Calculated properties

AuCu2Zn (I-4m2, No. 119)
functional: PET-OMat-S (machine-learned potential)
unit-cell volume (Z = 2): 111.8 Å³

YPdAs (F-43m)
functional: TPSS
unit-cell volume: 256.8 Å³
number of formula units Z: 4

Li5Sn (Immm, No. 71)
functional: PBEsol
unit-cell volume (12 atoms): 206.3 Å³

Zn2GeSiSb3As (P1, No. 1)
functional: BEEF-vdW
unit-cell volume: 223.2 Å³
number of formula units Z: 1

Sc4TaN5 (Immm)
functional: r2SCAN
unit-cell volume: 221.4 Å³
number of atoms in the cell: 20

Ba2SrCaSb2 (P-4m2, No. 115)
functional: PBEsol
unit-cell volume (6 atoms): 223.3 Å³

HfMoO5 (Pm, No. 6)
functional: RPBE
unit-cell volume (7 atoms): 99.72 Å³

Ag6Cu (Immm, No. 71)
functional: EAM (force field)
unit-cell volume (Z = 2): 231.0 Å³